Task: estimate the DFT (r2SCAN) result for Ca3Ge5 [Cmcm].
Answer: plasma energy ħω_p 3.15 eV, √⟨v_F²⟩ 4.96 ×10⁵ m/s, bulk resistivity × electron mean free path 26.1 ×10⁻¹⁶ Ω m², lowest plasma frequency ω_p 2.69 eV, maximum plasma energy ħω_p 3.45 eV and ρλ along the most favorable axis 22.6 ×10⁻¹⁶ Ω m²

Task: estimate the DFT (r2SCAN) result for V3Ru2Ga2 [R-3m].
Answer: plasma energy ħω_p 2.46 eV, √⟨v_F²⟩ 3.43 ×10⁵ m/s, bulk resistivity × electron mean free path 28.5 ×10⁻¹⁶ Ω m², lowest plasma frequency ω_p 1.70 eV, maximum plasma energy ħω_p 2.76 eV and ρλ along the most favorable axis 22.6 ×10⁻¹⁶ Ω m²